Calculated properties

compound & symmetry & method & result \\
\hline
In5C3N & P63mc & GGA-PBEsol & volume of the conventional unit cell (Z = 2) 297.0 Å³ \\
rhombohedral Ca4PoSe3 & R-3m & r²SCAN & volume of the conventional unit cell (hexagonal axes, Z = 3) 675.6 Å³ \\
Ba2CaCrO6 & Fm-3m & r²SCAN & volume of the conventional unit cell (Z = 4) 552.8 Å³ \\
Ta4Pt & Fmmm & r2SCAN+D3(BJ)+SOC & volume of the conventional unit cell 343.4 Å³; number of formula units Z 4; volume per atom 17.17 Å³ \\
tetragonal K2RbH2F & I4/mmm & rSCAN & volume of the conventional unit cell (Z = 2) 265.3 Å³ \\
tetragonal LiSbS & P4/nmm & r2SCAN+rVV10 & volume of the conventional unit cell 136.0 Å³; number of atoms in the cell 6 \\
rhombohedral Li2NaP & R3m & HSE06 & volume of the conventional unit cell (hexagonal axes) 231.9 Å³; number of formula units Z 3 \\
orthorhombic Ga2BaB2O7 & Cmcm & HSE06 & volume of the conventional unit cell (Z = 4) 599.3 Å³ \\
orthorhombic NbHf3N4 & Fmmm & GGA-PBEsol & volume of the conventional unit cell 712.4 Å³; number of formula units Z 8 \\
trigonal AlMgNaP2 & P3m1 & HSE06 & volume of the conventional unit cell (5 atoms) 103.7 Å³; volume per atom 20.73 Å³ \\
tetragonal AgMgY4 & P4/mmm & LDA & volume of the conventional unit cell 155.2 Å³; number of formula units Z 1 \\
trigonal HfGa2ZnN4 & P3m1 & HSE06 & volume of the conventional unit cell 94.00 Å³; number of formula units Z 1; volume per atom 11.75 Å³ \\